First-principles data

## Ba1 Ca1 Ge1 (Pnma)
HSE06 with spin–orbit coupling results
intrinsic Saa(600 K): -66 μV/K
b-axis Seebeck coefficient αb (undoped, T = 600 K): -390 μV/K
b-axis Seebeck coefficient αb (undoped, T = 900 K): -280 μV/K
thermopower S (undoped, c direction, 600 K): -509 μV/K
thermopower S (undoped, c direction, 900 K): -345 μV/K